DFT results

compound  symmetry  functional  result
iron palladium nitride Fe12Pd4N3  P4/mmm  DFT-r2SCAN  unit cell volume 222.5 Å³; number of atoms in the cell 19; volume per atom 11.71 Å³
Cd2(BF4)As  I-42d  r2SCAN+rVV10  unit cell volume (32 atoms) 649.6 Å³
Sc5SbAs4  Immm  DFT-PBEsol  unit cell volume 414.4 Å³; number of formula units Z 2; volume per atom 20.72 Å³
CsCoFeO4  R3  DFT-HSE06  unit cell volume (hexagonal axes) 416.0 Å³; number of formula units Z 3